Simulation summary

When RhBO3 in R-3c is calculated with DFT-r2SCAN, the total (electronic + ionic) dielectric constant is 8. We ran DFT-r2SCAN on rhombohedral InKO2 in R-3m, rhombohedral and found that its total (electronic + ionic) dielectric constant is 10. We ran DFT-PBEsol on Al2TeSSe in Cc (on the lattice of Ga2TeSSe) and found that its total (electronic + ionic) dielectric constant is 8. When NbSeCl3 in P2/c is calculated with r2SCAN and r2SCAN+rVV10, the total (electronic + ionic) dielectric constant is 7. When rhombohedral GaScZn3O6 in R3m, rhombohedral is calculated with DFT-r2SCAN, the total (electronic + ionic) dielectric constant is 12. We ran r2SCAN+U+rVV10, with HSE06's ε∞ on CdCl2-type cobalt chloride and found that its total (electronic + ionic) dielectric constant is 5. When tetragonal KCl2 in I4/mmm, tetragonal is calculated with DFT-r2SCAN, the total (electronic + ionic) dielectric constant is 8. We ran DFT-r2SCAN on monoclinic SnBaO2 in P21/c, monoclinic and found that its total (electronic + ionic) dielectric constant is 17. We ran r2SCAN and HSE06 on Li3SrMnN3 in R-3 and found that its total (electronic + ionic) dielectric constant is 13. We ran DFT-r2SCAN on SrO in Pm-3m and found that its total (electronic + ionic) dielectric constant is 54. As measured, SrO (cubic, Fm-3m) has a static permittivity of 13.3. We ran DFT-PBEsol on monoclinic ThLi2K2S4 in C2/m, monoclinic and found that its total (electronic + ionic) dielectric constant is 11. When copper oxyselenite-II is calculated with r2SCAN and HSE06, the total (electronic + ionic) dielectric constant is 7. When KClO4 in Pnma is calculated with DFT-PBE, the total (electronic + ionic) dielectric constant is 8. When it is measured, the static permittivity is 5.9 (orthorhombic). When Ba2H3Br in P-3m1 is calculated with DFT-r2SCAN, the total (electronic + ionic) dielectric constant is 11. We ran DFT-PBEsol on tetragonal WBaSe4 in I41/amd, tetragonal (ε_biax = +1% in the (001) plane) (remark: doubtful) and found that its total (electronic + ionic) dielectric constant is 11. We ran DFT-PBEsol on rhombohedral In2Zn2MgO6 in R3m, rhombohedral (ε_biax = -2% in the (11-20) plane) (remark: doubtful) and found that its total (electronic + ionic) dielectric constant is 13.